crystal	space group	case	theory	remark	result	measured
MnCu6Ge2	C2/m	-	r2SCAN	-	net magnetic moment 0.00 μB per atom	-
Na₂LaReN₄	I4̄, tetragonal	-	r2SCAN	-	hole mass (harmonic mean over directions) 2.444 m_e	-
VO(PO4)	P4/n	Co on V's site	r2SCAN+rVV10 with HSE06 band edges	-	transition level above valence band (+1/0) 0.00 eV; transition level below conduction band (+1/0) 3.10 eV; transition level above valence band (0/-1) 1.41 eV; transition level below conduction band (0/-1) 1.69 eV; transition level above valence band (-1/-2) 2.40 eV; transition level below conduction band (-1/-2) 0.70 eV	-
In2TeS4	C2/m	-	HSE06+D3	-	lattice constant a 12.60 Å; lattice constant b 3.884 Å; lattice constant c 9.554 Å; density 4.196 g/cm³; mean distance to the nearest neighbour 2.469 Å; β of the conventional cell 124.7 °	-
corundum-type indium oxide	-	-	r2SCAN	-	formation energy -1.83 eV per atom	formation enthalpy -925.92 kJ/mol (α, 298 K)
TiSi₂/Si(111), with segregated Sb	-	-	r2SCAN	-	interface energy 1.36 J/m²	-
Ba₄Se₃Cl	I4/mmm, tetragonal	-	r2SCAN+rVV10	-	mean Bader charge (Ba) 1.36 e; mean Bader charge (Se) -1.51 e; mean Bader charge (Cl) -0.91 e	-
MnCu3	I4/mmm	-	r2SCAN	-	volume 12.2 Å³ per atom	-
TlCu2TaS4	Ama2	-	r2SCAN	no self-trapped carrier was found	hole self-trapping energy 0.00 eV	-
Cu₂Ag₃Au₈	P2/m, monoclinic	-	r2SCAN	-	reflectance (450 nm) 51 %; reflectance (550 nm) 66 %; reflectance (633 nm) 81 %; reflectance (650 nm) 83 %	-
ZrSe2 on PtTe2	-	-	r2SCAN+rVV10 with HSE06 band edges	unreliable, as it has next to no gap; this method failed a lab check: barrier for holes	hole barrier from the lower sheet into the upper 1.168 eV	-
Y₂Zn₇In	P4̄m2, tetragonal	-	r2SCAN	-	bulk modulus 83 GPa	-
ordered InP₀.₂₅Sb₀.₇₅	P4̄m2, tetragonal	-	PBEsol	without LO-TO splitting	highest zone-center phonon frequency 270 cm⁻¹	-
Sc₂Te₁.₁₂₅S₁.₈₇₅	Fddd, orthorhombic	random mixed crystal	HSE06	-	theoretical band gap with spin-orbit coupling 0.92 eV; theoretical least direct gap 1.12 eV; theoretical gap bowing 1.33 eV; bowing with spin-orbit coupling 1.55 eV	-
NiPt2Rh	P4/mmm	-	optPBE-vdW	-	volume 14.4 Å³ per atom	-
P₂Se₅ (phosphorus pentaselenide)	P2₁/c, monoclinic	on the r2SCAN+rVV10 structure	B3LYP	it relaxed far from the starting structure	theoretical band gap 2.38 eV	-